DFT results

At the PET-OMat-S+D3(BJ) (machine-learned potential) level, a sheet of InGaS2 (P-3m1) (2 layers) shows a cleavage energy of 0.33 J/m2. According to PET-OMAD-S+D3(BJ) (machine-learned potential), a nanosheet of tin(II) oxide (#31) (3 layers) has a cleavage energy of 0.63 J/m2. According to LDA, a nanosheet of 2H-tantalum disulphide (#194) (2 layers) has a cleavage energy of 0.23 J/m2. At the PET-OMat-S+D3(BJ) (machine-learned potential) level, a sheet of In2GaAlSe6 (Cm) (1 layer) shows a cleavage energy of 0.27 J/m2. According to PBE+D3(BJ), a nanosheet of hafnium(IV) telluride (#164) (2 layers) has a cleavage energy of 0.54 J/m2. According to LDA, a nanosheet of Ge₃SSeTe (#156) (1 layer) has a cleavage energy of 1.08 J/m2. According to PBE+D3(BJ), a nanosheet of diarsenic triselenide (#12) (2 layers) has a cleavage energy of 0.52 J/m2. According to PET-OMAD-S+D3(BJ) (machine-learned potential), a nanosheet of SnGeSb₄Se₈ (#8) (2 layers) has a cleavage energy of 0.68 J/m2. According to PBE+D3(BJ), a nanosheet of In₄TeSe₂S (#6) (1 layer) has a cleavage energy of 0.28 J/m2. At the LDA level, a nanosheet of CuSnO₂ (#99) (2 layers) (remark: doubtful) shows a cleavage energy of 0.22 J/m2. At the LDA level, a nanosheet of 4H-cadmium diiodide (3 layers) shows a cleavage energy of 0.13 J/m2. According to LDA, a sheet of PdPtSe2S2 (P-1) (2 layers) has a cleavage energy of 0.41 J/m2. According to r2SCAN+D3(BJ), a nanosheet of SnZnSe₂ (#160) (1 layer) has a cleavage energy of 0.32 J/m2. At the r2SCAN+rVV10 level, a sheet of H2NiO2 (P-3m1) (1 layer) shows a cleavage energy of 0.69 J/m2. At the MACE-MPA-0+D3(BJ) (machine-learned potential) level, a nanosheet of ZrSnS₂Se₂ (#6) (1 layer) shows a cleavage energy of 0.41 J/m2. According to PBE+D3(BJ), a nanosheet of 1T-hafnium(IV) selenide (#164) (1 layer) has a cleavage energy of 0.43 J/m2. At the PBE+D3(BJ) level, a nanosheet of BiSbTe₃ (#160) (3 layers) shows a cleavage energy of 0.47 J/m2. According to PBE+D3(BJ), a nanosheet of PtTe (#166) (3 layers) has a cleavage energy of 0.98 J/m2. At the SevenNet-l3i5+D3(BJ) (machine-learned potential) level, a nanosheet of BiGaCS (#160) (3 layers) shows a cleavage energy of 0.37 J/m2. At the PET-OMAD-S+D3(BJ) (machine-learned potential) level, a nanosheet of HfSnS₂Se₂ (#10) (3 layers) shows a cleavage energy of 0.61 J/m2. According to rev-vdW-DF2, a nanosheet of orthorhombic argentic fluoride (1 layer) has a cleavage energy of 0.54 J/m2. According to rev-vdW-DF2, a sheet of FeGaCl6 (R3) (1 layer) (remark: doubtful: the cells may be in different spin or electronic states, so their differences needn't come from the stated change) has a cleavage energy of 0.17 J/m2. According to PBE+D3(BJ), a nanosheet of ZrPtP₂F₂ (#6) (2 layers) has a cleavage energy of 0.35 J/m2. According to optB88-vdW, a sheet of HfZrS4 (C2/m) (2 layers) has a cleavage energy of 0.47 J/m2.